Simulation summary

DFT (r2SCAN) gives CdPtSn2O6 (space group Cmmm) (+0.75% uniaxial strain along [001]) a density of states N(E) averaged over approximately EF ± 0.2 eV of 0.061 states/eV per atom, a strain energy per atom of 0.526 meV per atom and a uniaxial stress σ (positive in tension) of 1.788 GPa. DFT (r2SCAN) predicts that RuSbAs (space group Pmn21) (at 300 K) has a size of cubic forces relative to harmonic forces in per cent for classical thermal motion of 13, a percentage share of four-phonon interactions in the scattering of heat-conducting phonons of 5 and a percent of lattice heat conduction due to interband phonon tunneling of 0.00. DFT (r2SCAN) predicts that tetragonal ordered Hf0.5Ti1.5As (space group I4mm) has a B0 of 148 GPa. hybrid DFT (HSE06) gives triclinic C4H9NO2S (space group P-1) a calculated direct band gap of 5.77 eV and a calculated Eg^SOC of 5.63 eV. r²SCAN+rVV10 gives rhombohedral Na4CdP2 (space group R-3m) a B/G ratio of 1.95, a longitudinal wave speed cL of 4.29 km s⁻¹, a S-wave velocity VS of 2.37 km s⁻¹, an average acoustic velocity of 2.64 km s⁻¹, a ΘD of 266 K and a minimal lattice thermal conductivity (k_min) of 0.57 W/m-K. r²SCAN with HSE06 band edges gives a vanadium atom occupying a Cu lattice site in tetragonal AgCuHgGeS4 (space group I-4) (remark: further charges may be stable) a charge-state transition level (2+/+) referenced to the VBM of 0.84 eV and a charge-state transition level (2+/+) under the CBM of 0.20 eV. DFT (r2SCAN) gives tetragonal SrFeAuP (space group P4/nmm) a ⟨V_Bader⟩(Sr) of 18.8 Å^3, a ⟨V_Bader⟩(Fe) of 12.1 Å^3, a ⟨V_Bader⟩(Au) of 26.4 Å^3 and a ⟨V_Bader⟩(P) of 24.8 Å^3. r²SCAN+U+rVV10 gives K2CoBr5 (space group I4mm) an electron eff. mass (ab plane) of 0.63 m_e and a c-axis electron effective mass of 14 m_e. DFT (r2SCAN) gives cubic UPuFeRu (space group F-43m) a g(EF) of 0.88 per eV per atom. hybrid DFT (HSE06) predicts that monoclinic Pt2TiO6 (space group P2/m) has a calculated VBM–CBM gap of 1.64 eV. MACE-MPA-0 (machine-learned potential) gives Ta2P3 (space group P-6m2) a B0 of 143 GPa. r²SCAN+U predicts that LaZnNiFeO6 (space group Cm) has a site-resolved magnetic moment (Ni) of 1.44 μ_B and a site-resolved magnetic moment (Fe) of 3.14 μ_B. r²SCAN+U+rVV10 predicts that RbCdFe2Cl8 (space group C2/m) has a Rb 4p PDOS per atom integrated over occupied states of 6.0, a band center ε_4p − EF of occupied Rb states of -10.05 eV, a Cd 4d PDOS per atom integrated over occupied states of 10, a band center ε_4d − EF of occupied Cd states of -8.19 eV, a Fe 3d PDOS per atom integrated over occupied states of 6.0 and a band center ε_3d − EF of occupied Fe states of -5.55 eV. DFT (r2SCAN) gives trigonal K3AgZn2F9 (space group P-3m1) an atomic volume of 14.2 Å3/atom. r²SCAN+rVV10 gives amorphous As–Se–S (45 at.% As, 21 at.% Se and 34 at.% S) (remark: a learned potential made the glass) a density (d) of 3.664 g/cm³, a Young's modulus (Y) of 14.880 GPa, an average CN of 2.440, a mean bond length of 2.353 angstrom and an E_form of -0.049 eV atom⁻¹. HISS predicts that the point defect Va_Nb^{×} (8-fold site) in hexagonal Nb5Ge3 (periodic cell with 32 atoms) has a density of states N(E) averaged over approximately EF ± 0.4 eV of 0.441 states/eV per atom.